{"compound": "cubic BaPtCd", "space_group": "#216", "method": "r²SCAN+rVV10", "total spin moment [μB/formula unit]": 0.00}
{"compound": "orthorhombic Lu3Ni2Sn2", "space_group": "#57", "method": "PBE", "total spin moment [μB/formula unit]": 0.00}
{"compound": "tetragonal CeB5", "space_group": "#123", "method": "PBE", "total spin moment [μB/formula unit]": 0.00}
{"compound": "orthorhombic V6SeS11", "space_group": "#31", "method": "r²SCAN+rVV10", "total spin moment [μB/formula unit]": 0.00}
{"compound": "luzonite-type InGa3As4", "method": "r2SCAN", "total spin moment [μB/formula unit]": 0.00}
{"compound": "AcAuZn", "space_group": "P63/mmc", "method": "PBE", "total spin moment [μB/formula unit]": 0.00}
{"compound": "tetragonal MgInBiH", "space_group": "#129", "method": "r2SCAN", "total spin moment [μB/formula unit]": 0.00}
{"compound": "rhombohedral HfZr3N4", "space_group": "#166", "method": "r2SCAN", "total spin moment [μB/formula unit]": 0.00}
{"compound": "NdFe2Ge2", "space_group": "I4/mmm", "method": "r2SCAN", "remark": "4f moments left out", "total spin moment [μB/formula unit]": 5.36}
{"compound": "hexagonal CsGdTeSe", "space_group": "#186", "method": "r²SCAN+rVV10", "total spin moment [μB/formula unit]": 0.00}
{"compound": "monoclinic Si2O(PO4)2", "space_group": "#12", "method": "r2SCAN", "total spin moment [μB/formula unit]": 0.00}
{"compound": "NaReO4", "space_group": "I41/a", "method": "r²SCAN+rVV10", "total spin moment [μB/formula unit]": 0.00}
{"compound": "MgCd2As2", "space_group": "I41/acd", "method": "r2SCAN", "total spin moment [μB/formula unit]": 0.00}
{"compound": "monoclinic Sb2Te3", "space_group": "#12", "method": "r²SCAN+D4", "total spin moment [μB/formula unit]": 0.00}
{"compound": "hexagonal ReFeAs", "space_group": "#189", "method": "r2SCAN", "remark": "another spin order may be lower", "total spin moment [μB/formula unit]": 1.09}
{"compound": "orthorhombic K2NaInBi2", "space_group": "#72", "method": "r²SCAN+rVV10", "total spin moment [μB/formula unit]": 0.00}
{"compound": "monoclinic TiS2", "space_group": "#14", "method": "PBE", "total spin moment [μB/formula unit]": 0.00}
{"compound": "Ba3Sb2O8", "space_group": "R-3m", "method": "r2SCAN", "total spin moment [μB/formula unit]": 0.00}
{"compound": "triclinic K7NaNb8O16F16", "space_group": "#1", "method": "r²SCANh", "total spin moment [μB/formula unit]": 0.00}
{"compound": "cubic Ti3InB", "space_group": "#221", "method": "r2SCAN", "total spin moment [μB/formula unit]": 0.00}
{"compound": "tetragonal MnBeZn2O4", "space_group": "#121", "method": "PBE0", "remark": "another spin order may be lower", "total spin moment [μB/formula unit]": 5.00}
{"compound": "orthorhombic Fe8SbAs2P", "space_group": "#44", "method": "SCAN+rVV10", "remark": "another spin order may be lower", "total spin moment [μB/formula unit]": 21.32}
{"compound": "orthorhombic MnSi6C5N2", "space_group": "#36", "method": "r2SCAN", "total spin moment [μB/formula unit]": 0.00}
{"compound": "orthorhombic CoNiB", "space_group": "#69", "method": "LAK", "remark": "other calculations of this phase find no net moment", "total spin moment [μB/formula unit]": 1.63}